| crystal | space group | case | functional | result |
|---|---|---|---|---|
| orthorhombic potassium barium phosphate | Pnma | electrons | r2SCAN + SOC | Seebeck coefficient at 600 K (doping 1e+18 per cm³) -492 μV/K; Seebeck coefficient at 600 K (doping 1e+19 per cm³) -297 μV/K; Seebeck coefficient at 600 K (doping 1e+20 per cm³) -123 μV/K |
| rock-salt NaCl | Fm3̄m | - | r2SCAN meta-GGA | mean phonon frequency (Na) 158 cm-1; mean phonon frequency (Cl) 140 cm-1 |